Pmmn Cu3Sn(100) on P-3m1 CaCd2Sb2(0001) by r2SCAN+rVV10 → shortest nearest-neighbour distance across the interface 2.69 angstrom, interface dipole Δ 0.62 eV
C2/m Ni3Sn4(100)/R-3m B13C2(01-12) by r2SCAN+rVV10 → shortest nearest-neighbour distance across the interface 1.97 angstrom
P4/mmm SrNb4O6(001)/Pm-3m RbCaF3(100) by r2SCAN+rVV10 → shortest nearest-neighbour distance across the interface 2.30 angstrom, interface dipole Δ 2.16 eV
P-3m1 Pr2O2S(0001)/Fd-3m Ge(111) by r2SCAN+rVV10 → shortest nearest-neighbour distance across the interface 3.30 angstrom